DFT results

Calculations on Cd5OS4 (I-4, no. 82) (temperature: 300) with Boltzmann equation in r²SCAN yield an isotropic average of the lattice thermal conductivity tensor at 300 K (Boltzmann transport, r2SCAN meta-GGA) of 6.59 W m⁻¹ K⁻¹, a lattice thermal conductivity along the least conductive direction at 300 K (r2SCAN) of 5.52 W m⁻¹ K⁻¹, a max/min LTC anisotropy at 300 K (DFT-r2SCAN + BTE) of 1.29, a mean phonon Γ/ω at 300 K (r2SCAN BTE) of 1.00 % and a relative coherence contribution to the lattice thermal conductivity at 300 K (BTE, r2SCAN) of 1.66 %.

With Boltzmann equation in r²SCAN, we obtain for BeAl2SiO6 (P-1, no. 2) (temperature: 300) an isotropic average of the lattice thermal conductivity tensor at 300 K (Boltzmann transport, r2SCAN meta-GGA) of 30.42 W m⁻¹ K⁻¹, a lattice thermal conductivity along the least conductive direction at 300 K (r2SCAN) of 24.7 W m⁻¹ K⁻¹, a max/min LTC anisotropy at 300 K (DFT-r2SCAN + BTE) of 1.38, a mean phonon Γ/ω at 300 K (r2SCAN BTE) of 0.64 % and a relative coherence contribution to the lattice thermal conductivity at 300 K (BTE, r2SCAN) of 1.96 %.

Calculations on Ca2MoRe2O12 (C2/c) (temperature: 300) with Boltzmann equation in r²SCAN yield an isotropic average of the lattice thermal conductivity tensor at 300 K (Boltzmann transport, r2SCAN meta-GGA) of 1.26 W m⁻¹ K⁻¹, a r2SCAN BTE phonon thermal conductivity κph in the direction of poorest heat conduction at 300 K of 1.14 W m⁻¹ K⁻¹, a max/min LTC anisotropy at 300 K (DFT-r2SCAN + BTE) of 1.21, a mean fractional phonon linewidth ⟨Γ/ω⟩ at T = 300 K from r²SCAN of 3.6 % and a relative coherence contribution to the lattice thermal conductivity at 300 K (BTE, r2SCAN) of 30.24 %.

Calculations on InS (Pbca, no. 61) (temperature: 300) with Boltzmann equation in r²SCAN yield an isotropic average of the lattice thermal conductivity tensor at 300 K (Boltzmann transport, r2SCAN meta-GGA) of 5.53 W m⁻¹ K⁻¹, a r2SCAN BTE phonon thermal conductivity κph in the direction of poorest heat conduction at 300 K of 4.22 W m⁻¹ K⁻¹, a max/min LTC anisotropy at 300 K (DFT-r2SCAN + BTE) of 1.68, a mean phonon Γ/ω at 300 K (r2SCAN BTE) of 1.66 % and a relative coherence contribution to the lattice thermal conductivity at 300 K (BTE, r2SCAN) of 1.71 %.

With Boltzmann equation in r²SCAN, we obtain for WO3 (Aea2, no. 41) (temperature: 300) an isotropic average of the lattice thermal conductivity tensor at 300 K (Boltzmann transport, r2SCAN meta-GGA) of 4.29 W m⁻¹ K⁻¹, a r2SCAN BTE phonon thermal conductivity κph in the direction of poorest heat conduction at 300 K of 2.16 W m⁻¹ K⁻¹, a max/min LTC anisotropy at 300 K (DFT-r2SCAN + BTE) of 3.68, a mean phonon Γ/ω at 300 K (r2SCAN BTE) of 1.91 % and a relative coherence contribution to the lattice thermal conductivity at 300 K (BTE, r2SCAN) of 19.63 %.

Calculations on Cs3CdGaS4 (P212121, no. 19) (temperature: 300) with Boltzmann equation in r²SCAN yield an isotropic average of the lattice thermal conductivity tensor at 300 K (Boltzmann transport, r2SCAN meta-GGA) of 0.33 W m⁻¹ K⁻¹, a r2SCAN BTE phonon thermal conductivity κph in the direction of poorest heat conduction at 300 K of 0.24 W m⁻¹ K⁻¹, a max/min LTC anisotropy at 300 K (DFT-r2SCAN + BTE) of 2.00, a mean fractional phonon linewidth ⟨Γ/ω⟩ at T = 300 K from r²SCAN of 6.2 % and a relative coherence contribution to the lattice thermal conductivity at 300 K (r2SCAN) of 47 %.

With Boltzmann equation in r²SCAN, we obtain for sillimanite (Al2SiO5) (Pnma, no. 62) (temperature: 300) an isotropic average of the lattice thermal conductivity tensor at 300 K (Boltzmann transport, r2SCAN meta-GGA) of 18.57 W m⁻¹ K⁻¹, a r2SCAN BTE phonon thermal conductivity κph in the direction of poorest heat conduction at 300 K of 13.12 W m⁻¹ K⁻¹, a max/min LTC anisotropy at 300 K (DFT-r2SCAN + BTE) of 2.17, a mean phonon Γ/ω at 300 K (r2SCAN BTE) of 0.84 % and a relative coherence contribution to the lattice thermal conductivity at 300 K (BTE, r2SCAN) of 4.09 %. Experiment gives it a thermal conductivity of 9.09 W/(m K) (sillimanite, polycrystal, 298 K).